First-principles data

ScAlN₂ [No. 8] by SevenNet-0 (machine-learned potential) (remark: doubtful: it relaxed to a cell whose proportions differ from the given one's by over 8%) -> cell volume 288.6 Å³, number of formula units Z 6
Na₄Sr₃P₄ [No. 71] by DFT-r2SCAN -> unit cell volume (Z = 2) 528.7 Å³
MnCo3PbGa3 [R3] by MACE-MPA-0 (machine-learned potential) (remark: doubtful: it relaxed to a cell whose proportions differ from the given one's by over 8%) -> unit cell volume (hexagonal axes, Z = 3) 349.6 Å³
K₂MgPd₃S₂ [No. 164] by DFT-r2SCAN -> volume of the conventional unit cell (8 atoms) 208.1 Å³
YLi₂B₂C [No. 139] by PET-OMat-S (machine-learned potential) -> volume of the unit cell 154.2 Å³, number of atoms in the cell 12
ordered HfTe₀.₂₅Se₀.₇₅ [No. 5] by SCAN+rVV10 -> unit cell volume (16 atoms) 318.3 Å³
TaSiC₂ [No. 156] by DFT-r2SCAN -> unit cell volume 143.5 Å³, number of atoms in the cell 12
hexagonal-diamond Ge [P63/mmc] by GFN1-xTB (tight binding) -> volume of the conventional unit cell (4 atoms) 97.40 Å³
Sr₃CaTa₂O₉ [No. 164] by r²SCAN+D3(BJ) -> unit cell volume (Z = 1) 208.4 Å³, volume per atom 13.89 Å³
RbAgIn₂O₄ [No. 164] by DFT-r2SCAN -> unit cell volume (Z = 2) 242.4 Å³
Fe₅Ir [No. 65] by DFT-r2SCAN -> volume of the unit cell 148.3 Å³, number of formula units Z 2
LaPaO₄ [No. 123] by DFT-r2SCAN -> unit cell volume 84.12 Å³, number of atoms in the cell 6, volume per atom 14.02 Å³
orthorhombic SiS₂ by rev-vdW-DF2 -> cell volume V 288.7 Å³, number of formula units Z 4
Sr₂PbSnO₆ [No. 225] by DFT-r2SCAN -> unit cell volume 571.8 Å³, number of atoms in the cell 40
CsPt₅₀ [No. 87] by DFT-r2SCAN -> cell volume V (102 atoms) 1593 Å³
L10 CoPd by DFT-r2SCAN -> volume of the unit cell (2 atoms) 26.31 Å³
K₂PbBiSb [No. 46] by DFT-PBEsol -> volume of the conventional unit cell 831.3 Å³, number of formula units Z 4
C₁₀H₁₀FeN₁₂O₂ [No. 14] by r²SCAN+rVV10 -> volume of the unit cell (70 atoms) 649.6 Å³, volume per atom 9.280 Å³
Na₂LaScSeS₃ [No. 6] by r²SCAN50 -> unit cell volume (8 atoms) 187.1 Å³
Ti2AgAl3 [P3m1] by PET-OMat-S (machine-learned potential) -> conventional cell volume (6 atoms) 101.9 Å³, volume per atom 16.98 Å³
LiZrNbAg [Pmm2] by PBEsol+D3(BJ)-ATM -> conventional cell volume (8 atoms) 134.6 Å³
Na₂TiMoO₆ [No. 123] by AM05 -> cell volume 114.7 Å³, number of atoms in the cell 10
PbZrO₃ [No. 62] by DFT-PBEsol -> cell volume V (Z = 4) 278.7 Å³
Ti2Ni [I4/mcm] by DFT-PBEsol -> cell volume 172.3 Å³, number of formula units Z 4